CuNiSbS<sub>4</sub> [Imma] by r²SCAN -> rate of change of the band gap with pressure 4.5 meV/GPa, calculated ∂E<sub>g</sub>/∂(ln V) -0.38 eV, calculated logarithmic volume derivative of the minimum direct bandgap -0.38 eV, log-log slope of magnetic moment versus volume 0.25, bulk modulus (K) 85.5 GPa
Ni2InSbO6 [R3] by r²SCAN+U -> rate of change of the band gap with pressure 20.8 meV/GPa, calculated ∂E<sub>g</sub>/∂(ln V) -3.86 eV, calculated logarithmic volume derivative of the minimum direct bandgap -3.90 eV, log-log slope of magnetic moment versus volume 0.08, bulk modulus (K) 185 GPa
Ga<sub>2</sub>SnF<sub>8</sub> [P-3m1] by r²SCAN -> rate of change of the band gap with pressure -10.9 meV/GPa, calculated ∂E<sub>g</sub>/∂(ln V) 0.75 eV, calculated logarithmic volume derivative of the minimum direct bandgap 0.22 eV, bulk modulus (K) 69.4 GPa
CaSc2TiO6 [R3] by r²SCAN -> rate of change of the band gap with pressure 12.4 meV/GPa, calculated ∂E<sub>g</sub>/∂(ln V) -2.11 eV, calculated logarithmic volume derivative of the minimum direct bandgap -2.31 eV, bulk modulus (K) 170 GPa
In<sub>2</sub>Sn<sub>2</sub>O<sub>7</sub> [Fd-3m] by r²SCAN -> rate of change of the band gap with pressure 36.7 meV/GPa, calculated ∂E<sub>g</sub>/∂(ln V) -6.88 eV, calculated logarithmic volume derivative of the minimum direct bandgap -6.88 eV, bulk modulus (K) 187 GPa
BiRhSe [P2<sub>1</sub>3] by r²SCAN -> rate of change of the band gap with pressure 12.3 meV/GPa, calculated ∂E<sub>g</sub>/∂(ln V) -1.38 eV, calculated logarithmic volume derivative of the minimum direct bandgap -0.76 eV, bulk modulus (K) 112 GPa
Cs<sub>2</sub>SnSe<sub>3</sub> [C2/m] by r²SCAN+rVV10 -> rate of change of the band gap with pressure 44.1 meV/GPa, calculated ∂E<sub>g</sub>/∂(ln V) -0.62 eV, calculated logarithmic volume derivative of the minimum direct bandgap -0.62 eV, bulk modulus (K) 14.0 GPa
HgC<sub>4</sub>N<sub>2</sub>H<sub>4</sub>Br<sub>2</sub> [C2/m] by r²SCAN+rVV10 -> rate of change of the band gap with pressure -99.4 meV/GPa, calculated ∂E<sub>g</sub>/∂(ln V) 1.80 eV, calculated logarithmic volume derivative of the minimum direct bandgap 1.79 eV, bulk modulus (K) 18.1 GPa
CaAgBi [P6<sub>3</sub>mc] by r²SCAN+rVV10 -> rate of change of the band gap with pressure 15.1 meV/GPa, calculated ∂E<sub>g</sub>/∂(ln V) -0.78 eV, calculated logarithmic volume derivative of the minimum direct bandgap -1.02 eV, bulk modulus (K) 51.5 GPa
TlPrP<sub>2</sub>S<sub>7</sub> [P2<sub>1</sub>/c] by r²SCAN+rVV10 (remark: 4f levels left out) -> rate of change of the band gap with pressure -49.2 meV/GPa, calculated ∂E<sub>g</sub>/∂(ln V) 1.41 eV, calculated logarithmic volume derivative of the minimum direct bandgap 1.37 eV, bulk modulus (K) 28.7 GPa
ferrous hydroxychloride [C2/m] by r²SCAN+U -> rate of change of the band gap with pressure 33.6 meV/GPa, calculated ∂E<sub>g</sub>/∂(ln V) -1.72 eV, calculated logarithmic volume derivative of the minimum direct bandgap -1.62 eV, log-log slope of magnetic moment versus volume 0.04, bulk modulus (K) 51.1 GPa
T′-lanthanum cuprate [I4/mmm] by r²SCAN -> rate of change of the band gap with pressure 4.0 meV/GPa, calculated ∂E<sub>g</sub>/∂(ln V) -0.55 eV, calculated logarithmic volume derivative of the minimum direct bandgap -0.05 eV, log-log slope of magnetic moment versus volume 0.12, bulk modulus (K) 138 GPa [measured: La2CuO4 (Cmce): bulk modulus 113 GPa (single crystal, 297 K, from measured elastic stiffnesses, parallelepiped resonance)]
delafossite-type NdCuO<sub>2</sub> by r²SCAN (remark: 4f levels left out) -> rate of change of the band gap with pressure 4.3 meV/GPa, calculated ∂E<sub>g</sub>/∂(ln V) -0.50 eV, calculated logarithmic volume derivative of the minimum direct bandgap -0.39 eV, bulk modulus (K) 115 GPa
orthorhombic TiZnSr2S5 [Cmc2_1, orthorhombic] by r²SCAN -> rate of change of the band gap with pressure -14.4 meV/GPa, calculated ∂E<sub>g</sub>/∂(ln V) 0.76 eV, calculated logarithmic volume derivative of the minimum direct bandgap 0.66 eV, bulk modulus (K) 52.7 GPa
Tb<sub>3</sub>Au<sub>3</sub>Sb<sub>4</sub> [I-43d] by r²SCAN (remark: 4f levels left out) -> rate of change of the band gap with pressure -2.4 meV/GPa, calculated ∂E<sub>g</sub>/∂(ln V) 0.21 eV, calculated logarithmic volume derivative of the minimum direct bandgap -1.33 eV, bulk modulus (K) 87.8 GPa
K<sub>2</sub>FeC<sub>4</sub>O<sub>4</sub> [Fddd] by r²SCAN -> rate of change of the band gap with pressure -30.4 meV/GPa, calculated ∂E<sub>g</sub>/∂(ln V) 0.67 eV, calculated logarithmic volume derivative of the minimum direct bandgap 0.71 eV, bulk modulus (K) 22.1 GPa
LiSnF<sub>5</sub> [C2/c] by r²SCAN -> rate of change of the band gap with pressure -40.4 meV/GPa, calculated ∂E<sub>g</sub>/∂(ln V) 0.50 eV, calculated logarithmic volume derivative of the minimum direct bandgap 0.50 eV, bulk modulus (K) 12.3 GPa
Bi4V2O11 [Cm] by r²SCAN -> rate of change of the band gap with pressure -10.3 meV/GPa, calculated ∂E<sub>g</sub>/∂(ln V) 0.39 eV, calculated logarithmic volume derivative of the minimum direct bandgap 0.44 eV, bulk modulus (K) 37.5 GPa
molybdenum trioxide [Pna2<sub>1</sub>] by r²SCAN -> rate of change of the band gap with pressure 24.8 meV/GPa, calculated ∂E<sub>g</sub>/∂(ln V) -0.67 eV, calculated logarithmic volume derivative of the minimum direct bandgap -1.12 eV, bulk modulus (K) 26.8 GPa
Sr<sub>4</sub>Rh<sub>2</sub>ZrO<sub>9</sub> [P321] by r²SCAN -> rate of change of the band gap with pressure 10.2 meV/GPa, calculated ∂E<sub>g</sub>/∂(ln V) -1.12 eV, calculated logarithmic volume derivative of the minimum direct bandgap -0.96 eV, bulk modulus (K) 110 GPa
CuInV<sub>4</sub>S<sub>8</sub> [I-4m2] by r²SCAN -> rate of change of the band gap with pressure 1.6 meV/GPa, calculated ∂E<sub>g</sub>/∂(ln V) -0.15 eV, calculated logarithmic volume derivative of the minimum direct bandgap -0.35 eV, log-log slope of magnetic moment versus volume 0.45, bulk modulus (K) 92.6 GPa
V<sub>2</sub>O<sub>2</sub>(CN<sub>2</sub>) [P-3m1] by r²SCAN -> rate of change of the band gap with pressure -11.0 meV/GPa, calculated ∂E<sub>g</sub>/∂(ln V) 1.95 eV, calculated logarithmic volume derivative of the minimum direct bandgap 0.44 eV, log-log slope of magnetic moment versus volume 0.18, bulk modulus (K) 177 GPa
BaCaCrF7 [P2/c] by r²SCAN+U -> rate of change of the band gap with pressure 9.8 meV/GPa, calculated ∂E<sub>g</sub>/∂(ln V) -0.63 eV, calculated logarithmic volume derivative of the minimum direct bandgap -0.62 eV, log-log slope of magnetic moment versus volume 0.02, bulk modulus (K) 64.7 GPa
Ca2NiTeO6 [P21/c] by r²SCAN+U -> rate of change of the band gap with pressure 28.8 meV/GPa, calculated ∂E<sub>g</sub>/∂(ln V) -4.34 eV, calculated logarithmic volume derivative of the minimum direct bandgap -4.34 eV, log-log slope of magnetic moment versus volume 0.01, bulk modulus (K) 151 GPa
C<sub>2</sub>H<sub>7</sub>Cl<sub>2</sub>MnNO<sub>2</sub> [C2/c] by r²SCAN+U+rVV10 -> rate of change of the band gap with pressure -85.1 meV/GPa, calculated ∂E<sub>g</sub>/∂(ln V) 1.99 eV, calculated logarithmic volume derivative of the minimum direct bandgap 1.99 eV, log-log slope of magnetic moment versus volume 0.03, bulk modulus (K) 23.4 GPa
YZnPO [R-3m] by r²SCAN -> rate of change of the band gap with pressure 12.4 meV/GPa, calculated ∂E<sub>g</sub>/∂(ln V) -1.34 eV, calculated logarithmic volume derivative of the minimum direct bandgap -1.45 eV, bulk modulus (K) 108 GPa
Zr<sub>2</sub>OS<sub>3</sub> [C2/m] by r²SCAN -> rate of change of the band gap with pressure -37.4 meV/GPa, calculated ∂E<sub>g</sub>/∂(ln V) 2.23 eV, calculated logarithmic volume derivative of the minimum direct bandgap 2.84 eV, bulk modulus (K) 59.7 GPa
TaNb(PO<sub>4</sub>)<sub>3</sub> [R3c] by r²SCAN -> rate of change of the band gap with pressure 14.7 meV/GPa, calculated ∂E<sub>g</sub>/∂(ln V) -0.98 eV, calculated logarithmic volume derivative of the minimum direct bandgap -0.84 eV, log-log slope of magnetic moment versus volume 0.00, bulk modulus (K) 66.6 GPa
CsFe<sub>2</sub>S<sub>3</sub> [Cmcm] by r²SCAN+rVV10 -> rate of change of the band gap with pressure -33.0 meV/GPa, calculated ∂E<sub>g</sub>/∂(ln V) 0.62 eV, calculated logarithmic volume derivative of the minimum direct bandgap 0.37 eV, log-log slope of magnetic moment versus volume 0.19, bulk modulus (K) 18.7 GPa
Rb<sub>4</sub>KTl<sub>3</sub>Cl<sub>8</sub> [R-3m] by r²SCAN+rVV10 -> rate of change of the band gap with pressure -41.6 meV/GPa, calculated ∂E<sub>g</sub>/∂(ln V) 0.88 eV, bulk modulus (K) 21.1 GPa
AgNiFeF<sub>6</sub> [P-31c] by r²SCAN+U -> rate of change of the band gap with pressure -89.1 meV/GPa, calculated ∂E<sub>g</sub>/∂(ln V) 4.29 eV, calculated logarithmic volume derivative of the minimum direct bandgap 4.60 eV, log-log slope of magnetic moment versus volume 0.04, bulk modulus (K) 48.1 GPa
lanthanum diphosphide [P2<sub>1</sub>/c] by r²SCAN -> rate of change of the band gap with pressure -27.2 meV/GPa, calculated ∂E<sub>g</sub>/∂(ln V) 2.00 eV, calculated logarithmic volume derivative of the minimum direct bandgap 0.65 eV, bulk modulus (K) 73.5 GPa